Computed values

AM05 predicts that hexagonal MoP has a unit cell volume of 28.02 Å³, a number of formula units Z of 1 and a volume per atom of 14.01 Å³.

r2SCAN meta-GGA predicts that AlTe in Fm-3m has a unit cell volume of 199.0 Å³ and a number of atoms in the cell of 8.